Computed values

Ag8CuSn3 [P3m1, No. 156] / r2SCAN+D3(BJ) / unit cell volume: 226.7 Å³ / number of atoms in the cell: 12